When InGa2Al3P6 (P31m) is calculated with LDA, the unit-cell volume is 247.6 Å³ and the number of atoms in the cell is 12. We ran PET-OMAD-S+D3(BJ) (machine-learned potential) on Ba2CdH6 (Fm-3m) and found that its conventional cell volume (Z = 4) is 492.5 Å³.